Simulation summary

Within rVV10, ZrVS4 in Cm, #8 is found to have a unit-cell volume (12 atoms) of 242.1 Å³.

Within DFT (r2SCAN), TlBiMo2O8 in Ima2 is found to have a unit-cell volume of 810.2 Å³, a number of atoms in the cell of 48 and a volume per atom of 16.88 Å³.

Within r²SCAN+rVV10, Cs2LuInCl6 in R-3, #148 is found to have a unit-cell volume (hexagonal axes) of 999.6 Å³ and a number of formula units Z of 3.

antiperovskite Sr3SnO in Pm-3m, #221 was studied in DFT (r2SCAN), where its unit-cell volume (5 atoms) equals 136.3 Å³ and its volume per atom equals 27.27 Å³.